Formula; Symmetry; Theory; Remark; Shortest distance from Sn to its first shell of neighbours [Å]; Longest distance from Sn to its first shell of neighbours [Å]
HfSn3SSe7; Cm, No. 8; r2SCAN+rVV10; doubtful: the cell may not be fully relaxed; 2.677; 2.776